DFT results

CuSi2P3 in Imm2 | HSE06 with spin–orbit coupling | intrinsic a-axis conductivity per unit relaxation time (σ<sub>a</sub>/τ) at T = 300 K 0.037 ×10¹⁸ per Ω m s | intrinsic a-axis conductivity per unit relaxation time (σ<sub>a</sub>/τ) at T = 600 K 1.3 ×10¹⁸ per Ω m s | intrinsic a-axis conductivity per unit relaxation time (σ<sub>a</sub>/τ) at T = 900 K 5.6 ×10¹⁸ per Ω m s | intrinsic b-axis conductivity normalised by the relaxation time τ at 300 K 0.0045 ×10¹⁸ per Ω m s | intrinsic b-axis conductivity normalised by the relaxation time τ at 600 K 0.15 ×10¹⁸ per Ω m s | intrinsic b-axis conductivity normalised by the relaxation time τ at 900 K 0.61 ×10¹⁸ per Ω m s
ScIrSi in Pnma, no. 62 | HSE06 with spin–orbit coupling | undoped electrical conductivity over relaxation time at 300 K 24 ×10¹⁸ per Ω m s | undoped electrical conductivity over relaxation time at 600 K 28 ×10¹⁸ per Ω m s | undoped electrical conductivity over relaxation time at 900 K 33 ×10¹⁸ per Ω m s
BaCa<sub>2</sub>Bi<sub>2</sub> in P-3m1, no. 164 | r2SCAN with spin–orbit coupling (remark: The undoped crystal's own electrons and holes change the coefficient by 10 μV/K or more up to 10¹⁸ per cm³ at 900 K, and the second set's often at heavier doping and lower temperature too. Those values hang on the gap, and on giving electrons and holes the same relaxation time. r2SCAN usually makes a gap too narrow. HSE06 gives these bands a gap of 1.18 eV) | undoped electrical conductivity over relaxation time at 600 K 0.00026 ×10¹⁸ per Ω m s | undoped electrical conductivity over relaxation time at 900 K 0.017 ×10¹⁸ per Ω m s
AuInSe<sub>2</sub> in I-42m, no. 121 | r2SCAN with spin–orbit coupling | intrinsic a-axis conductivity per unit relaxation time (σ<sub>a</sub>/τ) at T = 900 K 0.00016 ×10¹⁸ per Ω m s | undoped electrical conductivity over relaxation time along the c axis at 900 K 0.00025 ×10¹⁸ per Ω m s
SrCdBi<sub>2</sub> in I4/mmm, no. 139 | r2SCAN with spin–orbit coupling (remark: The undoped crystal's own electrons and holes change the coefficient by 10 μV/K or more up to 10²⁰ per cm³ at 300 K, up to 10²¹ at 600 K and up to 10²¹ at 900 K, and the second set's often at heavier doping and lower temperature too. Those values, of which some even have their sign reversed, hang on the overlap, and on giving electrons and holes the same relaxation time. r2SCAN can close a real gap. HSE06 gives these bands no gap) | intrinsic a-axis conductivity per unit relaxation time (σ<sub>a</sub>/τ) at T = 300 K 120 ×10¹⁸ per Ω m s | intrinsic a-axis conductivity per unit relaxation time (σ<sub>a</sub>/τ) at T = 600 K 160 ×10¹⁸ per Ω m s | intrinsic a-axis conductivity per unit relaxation time (σ<sub>a</sub>/τ) at T = 900 K 190 ×10¹⁸ per Ω m s | undoped electrical conductivity over relaxation time along the c axis at 300 K 14 ×10¹⁸ per Ω m s | undoped electrical conductivity over relaxation time along the c axis at 600 K 15 ×10¹⁸ per Ω m s | undoped electrical conductivity over relaxation time along the c axis at 900 K 14 ×10¹⁸ per Ω m s
cubic germanium(II) selenide | HSE06 with spin–orbit coupling | undoped electrical conductivity over relaxation time at 300 K 0.11 ×10¹⁸ per Ω m s | undoped electrical conductivity over relaxation time at 600 K 1.2 ×10¹⁸ per Ω m s | undoped electrical conductivity over relaxation time at 900 K 3.5 ×10¹⁸ per Ω m s
KMo<sub>3</sub>S<sub>3</sub> in P6<sub>3</sub>/m, no. 176 | HSE06 with spin–orbit coupling | intrinsic a-axis conductivity per unit relaxation time (σ<sub>a</sub>/τ) at T = 300 K 0.044 ×10¹⁸ per Ω m s | intrinsic a-axis conductivity per unit relaxation time (σ<sub>a</sub>/τ) at T = 600 K 0.047 ×10¹⁸ per Ω m s | intrinsic a-axis conductivity per unit relaxation time (σ<sub>a</sub>/τ) at T = 900 K 0.052 ×10¹⁸ per Ω m s | undoped electrical conductivity over relaxation time along the c axis at 300 K 210 ×10¹⁸ per Ω m s | undoped electrical conductivity over relaxation time along the c axis at 600 K 250 ×10¹⁸ per Ω m s | undoped electrical conductivity over relaxation time along the c axis at 900 K 260 ×10¹⁸ per Ω m s
spinel MgRh<sub>2</sub>O<sub>4</sub> | r2SCAN with spin–orbit coupling (remark: The undoped crystal's own electrons and holes change the coefficient by 10 μV/K or more up to 10¹⁸ per cm³ at 900 K, and the second set's often at heavier doping and lower temperature too. Those values hang on the gap, and on giving electrons and holes the same relaxation time. r2SCAN usually makes a gap too narrow. HSE06 gives these bands a gap of 3.12 eV; The holes are so heavy that they may hop rather than move in bands, which the calculation assumes) | undoped electrical conductivity over relaxation time at 900 K 0.0026 ×10¹⁸ per Ω m s